compound  space group  case  functional  result
NaIF6  R-3  -  GGA-PBEsol  volume 14.7 Å^3/atom
PdBa4  Pm-3m  -  r²SCAN  bulk modulus B 15 GPa
Al6CoSi2  P31m  point defect Ge_{Si}, substitution level 1/12  HSE  density of states within about 0.4 eV of the Fermi energy 0.201 states/eV per atom
AgInSiS4  I-4  at 300 K  r²SCAN  upper cut-off frequency enclosing 50% of the integrated spectral thermal conductivity κ(ω) 25 cm⁻¹; upper cut-off frequency enclosing 90% of the integrated spectral thermal conductivity κ(ω) 70 cm⁻¹
Lu2WO6  P2/c  -  r2SCAN with the gap of HSE06, with independent particles  n_max at 633 nm 2.24
CaPbO3  R-3  on the lattice of CaSnO3  r²SCAN  static k value 10.6
Tl2CsF7  Cmmm  -  r²SCAN  elastic stiffness constant C11 143 GPa; elastic stiffness constant C12 46.8 GPa; elastic stiffness constant C13 29.1 GPa; elastic stiffness constant C22 81.6 GPa; elastic stiffness constant C23 32.7 GPa; elastic stiffness constant C33 158 GPa
ScAg3Y2Te6  C2/m  -  r2SCAN+rVV10 shifted to the HSE06 gap  long-wavelength limit of the optical refractive index n∞ 3.18; high-frequency dielectric constant ε∞ 10.1; n at 589 nm 4.05; long-wavelength birefringence 0.163; Δn at 589 nm 0.586; absorption threshold for vertical transitions at α = 1 μm⁻¹ 1.93 eV